compound & space group & theory & result \\
\hline
MoAs (molybdenum monoarsenide) & P-6m2, hexagonal & TM & unit-cell volume 31.76 Å³; number of formula units Z 1 \\
Ag$_{2}$HgGeTe$_{4}$ & I-4, tetragonal & r²SCAN+rVV10 & unit-cell volume 507.8 Å³; number of formula units Z 2 \\
La$_{2}$Bi$_{4}$Te$_{7}$F$_{4}$ & R-3m, rhombohedral & r²SCAN+rVV10 & unit-cell volume (hexagonal axes) 1420 Å³; number of atoms in the cell 51 \\
marcasite-type ruthenium diphosphide & Pnnm, orthorhombic & r²SCAN & unit-cell volume (Z = 2) 87.35 Å³ \\
Pb$_{2}$HfTiO$_{6}$ & P4/mmm, tetragonal & GGA-PBEsol & unit-cell volume 129.5 Å³; number of formula units Z 1; volume per atom 12.95 Å³ \\
NbAl$_{2}$ & Cmcm, orthorhombic & r²SCAN & unit-cell volume 195.5 Å³; number of atoms in the cell 12; volume per atom 16.29 Å³ \\
CaBeAsH & P3m1 & GGA-PBEsol & unit-cell volume 56.55 Å³; number of formula units Z 1 \\
Li$_{2}$BaTiO$_{4}$ & I-42m, tetragonal & r²SCAN & unit-cell volume (16 atoms) 212.6 Å³ \\